Computed values

## NdTaO4 (C2/c)
DD-RSH-CAM results
remark: 4f levels left out
computed excess of the least direct gap over the band gap by DD-RSH-CAM: 0.18 eV

## cubic magnesium zinc aluminum sulfide MgZnAl$_{4}$S$_{8}$ (F$\bar{4}$3m, No. 216)
DD-RSH-CAM with spin-orbit coupling results
computed excess of the least direct gap over the band gap by DD-RSH-CAM: 0.00 eV

## monoclinic ScSbS$_{3}$ (P2$_{1}$/m, No. 11)
DD-RSH-CAM with spin-orbit coupling results
computed excess of the least direct gap over the band gap by DD-RSH-CAM: 0.43 eV

## orthorhombic calcium zinc oxide Ca$_{2}$ZnO$_{3}$ (Cmc2$_{1}$, No. 36)
DD-RSH-CAM with spin-orbit coupling results
computed excess of the least direct gap over the band gap by DD-RSH-CAM: 0.04 eV

## orthorhombic barium scandium oxide Ba$_{2}$Sc$_{2}$O$_{5}$ (Pbam, No. 55)
DD-RSH-CAM with spin-orbit coupling results
computed excess of the least direct gap over the band gap by DD-RSH-CAM: 0.14 eV

## monoclinic LaVO$_{4}$
DD-RSH-CAM with spin-orbit coupling results
computed excess of the least direct gap over the band gap by DD-RSH-CAM: 0.12 eV